Simulation summary

Within PBE, Be3HgTe4 [#215] is found to have a unit cell volume of 207.7 Å³ and a number of atoms in the cell of 8.
Within MACE-MPA-0 (machine-learned potential), Ba2BiTaO6 [#87] is found to have a volume of the conventional unit cell of 326.3 Å³ and a number of atoms in the cell of 20.
Within PBEsol, α-B [#166] is found to have a cell volume (hexagonal axes, 36 atoms) of 256.9 Å³ and a volume per atom of 7.136 Å³.
Within r²SCAN, CoNiGa2 [P4/mmm] is found to have a volume of the unit cell (Z = 1) of 47.32 Å³.
Within r²SCAN, Cs2Na3(CN2)2(N3) [Fmm2] is found to have a cell volume V (56 atoms) of 917.8 Å³.
Within r²SCAN, Y3NiSn5 [#189] is found to have a unit cell volume of 219.8 Å³ and a number of formula units Z of 1.
CaWO4 [#141] was studied in HSE06, where its unit cell volume (24 atoms) equals 364.7 Å³ and its volume per atom equals 15.19 Å³.
Ga2Al2PSb3 [#25] was studied in PBEsol, where its unit cell volume equals 211.8 Å³ and its number of atoms in the cell equals 8.